Simulation summary

r2SCAN meta-GGA run on Ru2VGe (space group Fm-3m) finished: log moment slope with log volume = 1.49, hydrostatic bulk modulus = 257 GPa
DFT (PBEsol) run on CaSn2Se3 (space group Immm, no. 71) finished: bulk modulus = 54 GPa
r2SCAN+rVV10 run on CsMnSe2 (space group C2/c, no. 15) finished: quadrupole coupling size (Mn) = 19.4 MHz, highest NQR line (Mn) = 5.67 MHz, field gradient Vzz (Se) = -12.8 ×10²¹ V/m², field gradient's asymmetry (Se) = 0.30
r2SCAN meta-GGA run on L12 Mn3Sb (space group Pm-3m), (221) surface finished: surface energy = 1.05 J/m²
r2SCAN meta-GGA run on SrSc3(BO3)4 (space group R32) finished: mean phonon frequency = 491 cm-1, Debye temperature of the mean phonon frequency = 943 K, widest phonon gap = 203 cm-1, zero point energy = 91.4 meV/atom, isochoric specific heat at 298 K = 0.720 J/(g K)
r2SCAN meta-GGA run on Ba5Mg4Ag4 (space group I4/m, no. 87) finished: mean Bader charge (Ba) = 0.93 e, mean Bader charge (Mg) = 0.83 e, mean Bader charge (Ag) = -2.00 e
r2SCAN meta-GGA run on LaFeGa2 (space group Cmmm, no. 65) finished: states at the Fermi level per eV per atom of its element (La 5d) = 0.49, states at the Fermi level per eV per atom of its element (La 4f) = 0.045, states at the Fermi level per eV per atom of its element (Fe 3d) = 0.41, states at the Fermi level per eV per atom of its element (Ga 4s) = 0.017, states at the Fermi level per eV per atom of its element (Ga 4p) = 0.19
band alignment in G0W0 (on r2SCAN's bands) run on Na2Ba3O4(0001) surface (space group P-3m1, no. 164) (remark: the crystal distorts in a learned potential) finished: surface ionisation energy by G0W0 at the most stable face = 3.55 eV, surface electron affinity by G0W0 = -1.14 eV
r2SCAN meta-GGA run on Ba2BiAlO6 (space group Fm-3m, no. 225) (remark: may be too low, without LO-TO splitting) finished: highest phonon frequency = 695 cm-1
r2SCAN meta-GGA run on RbAgSeO4 (space group P63) finished: volume = 18.8 Å³ per atom
HSE06 with spin–orbit coupling run on Ba3SrGe2 (space group Ibam, no. 72), valence-band holes finished: highest power factor over relaxation time (with a coefficient of at least 100 microvolt per K, 300 K) = 6.2 ×10¹⁰ W/(m K² s)
r2SCAN meta-GGA run on KIrTeO6 (space group Imma) finished: mean Bader charge (K) = 0.92 e, mean Bader charge (Ir) = 2.16 e, mean Bader charge (Te) = 3.44 e, mean Bader charge (O) = -1.08 e
r2SCAN+rVV10 run on GaAlP2 (space group Pmm2, no. 25), neutral phosphorus on the aluminum site (site 1 of 2), supercell size: 48 atoms, reference: pure elements finished: defect formation energy = 3.46 eV
r2SCAN shifted to the HSE06 gap with spin–orbit coupling run on Pb2Mg(BO3)2 (space group C2/m, no. 12) finished: refractive index at 589 nm (nearly perpendicular to the ab plane) = 2.13, refractive index at 589 nm (along b) = 2.28, refractive index at 589 nm (at 8° from a) = 2.34
r2SCAN meta-GGA run on Tl2Mn2ZrS4 (space group C2/m, no. 12) finished: volume = 22.2 Å³ per atom
DFT-LDA run on Sc3Se2S(001) surface (space group Immm, no. 71), 22.8 Å slab (remark: doubtful: it includes the strain energy of another functional's geometry) finished: surface energy = 0.93 J/m²